TaSi2 (0001) (P6_422) on RuS2 (100) (Pa-3); r²SCAN+rVV10 (remark: this method failed a lab check: work of separation); interfacial work of separation 2.21 J/m2